Calculated properties

Calculations on non-crystalline In14Te86 with r2SCAN+rVV10 (remark: a learned potential made the glass) yield a vibrational entropy S_vib at 300 K of 6.13 k_B per atom and a zero-point energy (ZPE) of 16.6 meV atom⁻¹.

Calculations on non-crystalline Hf0.8Al0.2OxNy (N/(N+O) = 0.48) with r2SCAN+rVV10 (remark: a learned potential made the glass) yield a vibrational entropy S_vib at 300 K of 2.36 k_B per atom and a zero-point energy (ZPE) of 71.6 meV atom⁻¹.

With DFT (r2SCAN), we obtain for amorphous N50W36Si14 (remark: a learned potential made the glass) a vibrational entropy S_vib at 300 K of 2.38 k_B per atom and a zero-point energy (ZPE) of 73.4 meV atom⁻¹.

Calculations on a-SiO2–TiO2 (93 mol% SiO2, 7 mol% TiO2) with r2SCAN+rVV10 (remark: a learned potential made the glass; the cells have voids) yield a vibrational entropy S_vib at 300 K of 1.72 k_B per atom and a zero-point energy (ZPE) of 103 meV atom⁻¹.

Calculations on non-crystalline B57C25N18 (density 1.877 g/cm³) with r2SCAN+rVV10 (remark: a learned potential made the glass) yield a vibrational entropy S_vib at 300 K of 0.960 k_B per atom and a zero-point energy (ZPE) of 135 meV atom⁻¹.

Calculations on amorphous Mo54B40W6 with DFT (r2SCAN) (remark: a learned potential made the glass) yield a vibrational entropy S_vib at 300 K of 2.68 k_B per atom and a zero-point energy (ZPE) of 60.7 meV atom⁻¹.

With r2SCAN+rVV10, we obtain for non-crystalline As13Ge32Se55 (remark: a learned potential made the glass) a vibrational entropy S_vib at 300 K of 4.77 k_B per atom and a zero-point energy (ZPE) of 27.8 meV atom⁻¹.

Calculations on non-crystalline Si0.63La0.37O1.815 with r2SCAN+rVV10 (remark: a learned potential made the glass) yield a vibrational entropy S_vib at 300 K of 2.19 k_B per atom and a zero-point energy (ZPE) of 86.1 meV atom⁻¹.

With r2SCAN+rVV10, we obtain for non-crystalline Si0.75B0.25OxNy (N/(N+O) = 0.65) (remark: a learned potential made the glass) a vibrational entropy S_vib at 300 K of 1.29 k_B per atom and a zero-point energy (ZPE) of 116 meV atom⁻¹.

With r2SCAN+rVV10, we obtain for non-crystalline Sb23Te77 (remark: a learned potential made the glass) a vibrational entropy S_vib at 300 K of 6.18 k_B per atom and a zero-point energy (ZPE) of 16.1 meV atom⁻¹.

With DFT (r2SCAN), we obtain for a-Cu10P20Ta19Zr51 (remark: a learned potential made the glass) a vibrational entropy S_vib at 300 K of 4.13 k_B per atom and a zero-point energy (ZPE) of 31.7 meV atom⁻¹.

With r2SCAN+rVV10, we obtain for non-crystalline B0.49H0.3N0.21 (density 2.272 g/cm³) (remark: a learned potential made the glass) a vibrational entropy S_vib at 300 K of 0.635 k_B per atom and a zero-point energy (ZPE) of 187 meV atom⁻¹.

Calculations on non-crystalline Sn0.72W0.18Si0.1O2.18 with r2SCAN+rVV10 (remark: a learned potential made the glass) yield a vibrational entropy S_vib at 300 K of 2.35 k_B per atom and a zero-point energy (ZPE) of 73.9 meV atom⁻¹.

Calculations on amorphous Si36Ge24Te40 with r2SCAN+rVV10 (remark: a learned potential made the glass) yield a vibrational entropy S_vib at 300 K of 4.34 k_B per atom and a zero-point energy (ZPE) of 35.1 meV atom⁻¹.

With r2SCAN+rVV10, we obtain for non-crystalline Si0.58Al0.15B0.14Sr0.13OxNy (N/(N+O) = 0.5) (remark: a learned potential made the glass) a vibrational entropy S_vib at 300 K of 1.61 k_B per atom and a zero-point energy (ZPE) of 103 meV atom⁻¹.

With DFT (r2SCAN), we obtain for a-Mo6Ni22Zr72 (remark: a learned potential made the glass) a vibrational entropy S_vib at 300 K of 4.67 k_B per atom and a zero-point energy (ZPE) of 25.2 meV atom⁻¹.